First-principles data

[PET-MAD-S 1.6 (machine-learned potential)] antifluorite Mg2C: volume of the conventional unit cell = 160.9 Å³, number of formula units Z = 4, volume per atom = 13.41 Å³